{"formula": "SrCaNi", "sg": "P21/m", "xc": "r²SCAN+rVV10", "cell volume [Å³]": 199.8, "number of formula units Z": 2, "volume per atom [Å³]": 33.30}
{"formula": "ZnLa2MnO6 (zinc lanthanum manganese oxide)", "sg": "#148", "xc": "MACE-MPA-0 (machine-learned potential)", "cell volume (hexagonal axes, 30 atoms) [Å³]": 368.0}
{"formula": "ZrTaCr2C4 (zirconium tantalum chromium carbide)", "sg": "#166", "xc": "r²SCAN", "remark": "doubtful", "cell volume (hexagonal axes, 24 atoms) [Å³]": 254.1, "volume per atom [Å³]": 10.59}
{"formula": "Ba2ZnTaO6 (barium zinc tantalum oxide)", "sg": "#225", "xc": "r²SCAN", "cell volume [Å³]": 544.0, "number of atoms in the cell": 40}